Calculated properties

[PBEsol+DMFT] cobalt diselenide (CoSe2), slab model of the (100) surface, ca. 9 Å thick, outermost selenium exchanged for tellurium: Sommerfeld constant = 6.708 mJ/(mol K²)
[PBEsol+DMFT] Co5Ni (P-62m): Sommerfeld constant = 97.98 mJ/(mol K²)
[PBEsol+DMFT] CaRhN (P4_2/mmc): Sommerfeld constant = 3.639 mJ/(mol K²)
[PBEsol+DMFT] Co8N (Fm-3m), +1.5% [001]/[110] shear strain: Sommerfeld constant = 151.11 mJ/(mol K²)